Task: estimate the r2SCAN result for intermetallic Ni3AuAl2 in P6/mmm.
Answer: volume of the unit cell (Z = 1) 86.58 Å³ and volume per atom 14.43 Å³

Q: What does AM05 give for the barium silver hafnium selenide BaAg2HfSe4 in I222?
A: The unit cell volume is 439.8 Å³ and the number of formula units Z is 2.